SrCdCu4O6 (Pmm2), +1.2% biaxial strain in the (001) plane | r2SCAN | d_max from Cd to its first coordination shell 2.547 Å | lattice strain Δd/d_0 of the (001) planes -1.373 %